DFT results

According to r2SCAN+U, Ba3 Nb2 O9 V1 (No. 164) has an entropy of lattice vibrations at 50 K of 22 J/(mol K), an entropy of lattice vibrations at 100 K of 87 J/(mol K), an entropy of lattice vibrations at 200 K of 222 J/(mol K), an entropy of lattice vibrations at 298 K of 333 J/(mol K), an entropy of lattice vibrations at 600 K of 564 J/(mol K) and an entropy of lattice vibrations at 1000 K of 748 J/(mol K).

At the r2SCAN, quasi-harmonic to first order, at constant pressure, with the electrons' part, if any level, Al1 Nb1 O3 (No. 187) shows a C_P (r²SCAN, T = 300 K) of 84.5 J/(mol K).